Simulation summary

Rb2UOCl5 (#107) by r2SCAN+U → magnitude of the O quadrupole coupling constant 0.022 MHz, highest ν_NQR(O) 0.007 MHz
GdCuO3 (#62) by r2SCAN → magnitude of the Cu quadrupole coupling constant 74.2 MHz, highest ν_NQR(Cu) 37.1 MHz
BaNb2F11 (#72) by r2SCAN → magnitude of the Nb quadrupole coupling constant 76.9 MHz, highest ν_NQR(Nb) 12.0 MHz
Sc6GeAs2S3 (#12) by r2SCAN → magnitude of the As quadrupole coupling constant 4.24 MHz, highest ν_NQR(As) 2.12 MHz
Sc6CoAl2 (P-62m) by r2SCAN → magnitude of the Al quadrupole coupling constant 12.1 MHz, highest ν_NQR(Al) 3.62 MHz
MgPdInSn (#156) by r2SCAN → magnitude of the Pd quadrupole coupling constant 27.4 MHz, highest ν_NQR(Pd) 8.22 MHz, EFG Vzz (In) -19.5 ×10²¹ V/m², EFG asymmetry parameter η at the In site 0.00, magnitude of the In quadrupole coupling constant 364 MHz, highest ν_NQR(In) 60.7 MHz
Cu6Ga2Al (#12) by r2SCAN → magnitude of the Al quadrupole coupling constant 1.75 MHz, highest ν_NQR(Al) 0.524 MHz
HAsTeO5 (#14) by r2SCAN+rVV10 → magnitude of the As quadrupole coupling constant 54.3 MHz, highest ν_NQR(As) 27.8 MHz, EFG Vzz (Te) -47.1 ×10²¹ V/m², EFG asymmetry parameter η at the Te site 0.07